rhombohedral Fe3Co5 [R-3m] by r²SCAN -> wavelength of the reflectance dip 540 nm, reflectivity at the dip 49 %
monoclinic Au2N2C2SO [Pm], under biaxial strain of +3% in the (001) plane by HSE06+D3 -> calculated minimum direct energy gap 3.418 eV
Hf2TaC2 [C2/c] by r²SCAN -> real part of the dielectric constant at a wavelength of 633 nm 3.7, imaginary part of the relative permittivity at 633 nm 15
hexagonal Ca3AgAl3Ge2 [P-62m] by r²SCAN -> Ca 3d PDOS at EF (states/eV/Ca atom) 0.10, Ag 4d PDOS at EF (states/eV/Ag atom) 0.054, Al 3p PDOS at EF (states/eV/Al atom) 0.14, Ge 4s PDOS at EF (states/eV/Ge atom) 0.036, Ge 4p PDOS at EF (states/eV/Ge atom) 0.14
tetragonal V4Pt5Au(110) surface [P4/mmm], 5.7 Å slab by r²SCAN -> work function Φ 4.92 eV
triclinic HgIn2Te2Se2 [P1] by r2SCAN+rVV10 -> effective mass of electrons 0.12 m0
orthorhombic La3ScO6 [Cmc21] by r²SCAN -> ε(0) 17.8
tetragonal Ca6ZnAl [I4/mmm] by r²SCAN -> mean atomic volume 33.9 Å³ per atom
hexagonal ScRhZn [P-62m] by r²SCAN -> imaginary part of the interband dielectric function at 3 eV 17, imaginary part of the interband dielectric function at 5 eV 10
tetragonal Ta4CuSi [I422] by r²SCAN -> real part of the dielectric constant at a wavelength of 633 nm 5.1, imaginary part of the relative permittivity at 633 nm 19
orthorhombic VS2 (vanadium disulfide) [Fmm2] by r2SCAN+D3(BJ) -> a-axis length 3.176 Å, lattice constant b 12.15 Å, unit cell dimension c 5.475 Å, calculated density 3.618 g/cm3, mean distance to the closest neighbouring atom 2.350 Å
AuAgInSn3 [Pmm2] by GGA-PBEsol -> mean atomic volume 24.4 Å³ per atom